Calculated properties

CaLaCuTe3 (Cmcm) / r2SCAN + SOC / valence-band spin splitting 0.00 meV / linear spin-splitting coefficient for holes 0.00 eV Å / conduction-band spin splitting 0.00 meV / linear spin-splitting coefficient of the conduction band 0.00 eV Å
SnKP (P63mc, No. 186) / r2SCAN + SOC / valence-band spin splitting 7 meV / linear spin-splitting coefficient for holes 0.10 eV Å / conduction-band spin splitting 47 meV
C5H10N2O7P2 (P-1, No. 2) / r2SCAN + SOC / valence-band spin splitting 0.00 meV / linear spin-splitting coefficient for holes 0.00 eV Å / conduction-band spin splitting 0.00 meV / linear spin-splitting coefficient of the conduction band 0.00 eV Å
YLi2PO (P4/mmm, No. 123) / r2SCAN + SOC / valence-band spin splitting 0.00 meV / linear spin-splitting coefficient for holes 0.00 eV Å / conduction-band spin splitting 0.00 meV / linear spin-splitting coefficient of the conduction band 0.00 eV Å